First-principles data

A Ga antisite on the S site (GaS) in monoclinic AuGaS2 [Cc] (4a site at (0.17, 0.38, 0.18)) was studied in r2SCAN with HSE06 band edges (remark: further charges may be stable), where its (+/0) defect level above the top of the valence band equals 0.74 eV, its (+/0) defect level below the bottom of the conduction band equals 1.41 eV, its (0/-) defect level above the top of the valence band equals 0.97 eV, its (0/-) defect level below the bottom of the conduction band equals 1.18 eV, its (-/2-) defect level above the top of the valence band equals 1.93 eV and its (-/2-) defect level below the bottom of the conduction band equals 0.22 eV.
hexagonal MnRhGe [P6_3/mmc] was studied in r2SCAN meta-GGA, where its bulk modulus B_0 equals 158 GPa.
monoclinic NaNdFeWO6 [P2_1] was studied in r2SCAN+U, where its max. spin moment in a sphere (excl. 4f moments) equals 3.42 μB and its energy of the lowest competing magnetic order relative to the lowest altermagnetic order equals -2.2 meV per magnetic atom.
Within r2SCAN+rVV10, face-centered cubic Pt(111) on top of orthorhombic HfSi2(021) is found to have a work of separation per unit area of 4.42 J/m², a shortest nearest-neighbour distance across the interface of 2.25 Å and an interfacial contact potential of 0.983 eV.
monoclinic NaSrVS4 [P2_1/m] was studied in r2SCAN meta-GGA, where its effective electron mass in the b direction equals 0.89 m_0, its effective electron mass at 16° to the c direction equals 1.4 m_0 and its electron effective mass at 16° from the normal to the bc plane equals 3.5 m_0.
Within r2SCAN+D3(BJ), monoclinic SnPt2S2Se4 [C2] is found to have a V/N of 22.9 Å³ per atom.
monoclinic K3LaY2Se6 [C2/m] was studied in r2SCAN+rVV10, where its energy above hull (E_hull) equals 6 meV per atom, its atomisation energy per atom equals 4.72 eV atom⁻¹ and its density equals 4.24 g cm⁻³.
Within r2SCAN meta-GGA, the (102) surface of Ba3Lu2O6 [I4/mmm] is found to have an E_surf of 0.81 J/m².
rhombohedral Li3AuSe2 [R-3c] was studied in r2SCAN meta-GGA, where its frequency of the lowest Γ-point optical mode (negative values denote imaginary frequencies) equals 48.03 cm⁻¹, its one-third of the trace of the high-frequency dielectric tensor equals 5.811, its directionally averaged long-wavelength refractive index equals 2.410 and its birefringence Δn (n_e − n_o) equals 0.576.
Within HSE06 hybrid DFT, tetragonal Ga4PAs2Sb [I-4] ([110] axis strained by -3%, remaining dimensions unchanged) is found to have a frequency of the lowest Γ-point optical mode (negative values denote imaginary frequencies) of 76.41 cm⁻¹.
Within r2SCAN meta-GGA, orthorhombic AgAl11O17 [Cmcm] is found to have a m_e* of 0.74 m_0.
Within r2SCAN+rVV10 with HSE06 band edges, the Pt(111)/LiYF4(112) interface is found to have a Schottky barrier height for electrons of 5.24 eV.
Within r2SCAN+U, Y2Cr2O7 [I41/a] is found to have an energy above hull (E_hull) of 38 meV per atom and a density of 5.32 g cm⁻³.
Within r2SCAN+U, LuTiO3 perovskite is found to have a theoretical minimum direct band gap of 1.36 eV.
Within r2SCAN on a learned potential's paths, Cu migration by the vacancy mechanism in stannite Cu2CdSnS4 [I-42m] (charge: 1, path: the easiest) is found to have a migration energy barrier of 1.16 eV.
Within r2SCAN + SOC, holes in Ca3W2N6 [I4/mmm] (remark: The undoped crystal's own electrons and holes change the coefficient by 10 μV/K or more up to 10²¹ per cm³ at 300 K, up to 10²¹ at 600 K and up to 10²¹ at 900 K, and the second set's often at heavier doping and lower temperature too. Those values hang on the overlap, and on giving electrons and holes the same relaxation time. r2SCAN can close a real gap. HSE06 gives these bands no gap) is found to have a (S²σ/τ)_max at T = 600 K of 0.61 ×10¹⁰ W/(m K² s) and a (S²σ/τ)_max at T = 900 K of 1.0 ×10¹⁰ W/(m K² s).
Within r2SCAN meta-GGA, cubic NiSn2 [Fm-3m] is found to have a V/N of 20.1 Å³ per atom.
Within r2SCAN meta-GGA, cubic CrSbSe [P2_13] is found to have a bulk modulus B_0 of 75 GPa.
Within r2SCAN meta-GGA, rhombohedral Sr3Pt2 [R-3] is found to have an interband imaginary permittivity ε″ at 3 eV of 7.3 and an interband imaginary permittivity ε″ at 5 eV of 4.6.
Within DFT (PBEsol), orthorhombic CaLaSi2 [Cmcm] (remark: without LO-TO splitting) is found to have a highest optical phonon frequency at Γ of 363 cm⁻¹.
Within r2SCAN meta-GGA, a dilute B solute on Si's site in B20 CoSi [P213] is found to have a solution energy referenced to the solute chemical potential at saturation of 1.24 eV and a relaxation volume ΔV_rel of -4.5 Å³ per solute atom.
rhombohedral MgZr(BO3)2 [R-3] (at T = 300 K) was studied in r2SCAN meta-GGA, where its intragrain lattice thermal conductivity along a for a grain size of 100 nm equals 7.0 W m⁻¹ K⁻¹, its intragranular κ_lat along the b axis (grain size 100 nm) equals 7.0 W m⁻¹ K⁻¹ and its grain-interior phonon thermal conductivity parallel to c at 100 nm grain size equals 4.7 W m⁻¹ K⁻¹.
Within r2SCAN meta-GGA, CaMg2Ag2Sn2 [R-3m] is found to have an unscreened plasma frequency of 4.02 eV, an RMS Fermi velocity of 8.02 ×10⁵ m/s, a ρλ of 25.1 ×10⁻¹⁶ Ω m², a plasma frequency along the direction where it is lowest of 3.64 eV, a highest plasma frequency ω_p in any direction of 4.20 eV and a ρλ product along the best axis of 22.6 ×10⁻¹⁶ Ω m².
monoclinic HfZrMo4O16 [C2] (biaxially strained by -0.5% in the (001) plane) was studied in r2SCAN meta-GGA, where its largest Hf–ligand distance in the first coordination shell equals 2.271 Å and its (001) out-of-plane strain equals 0.374 %.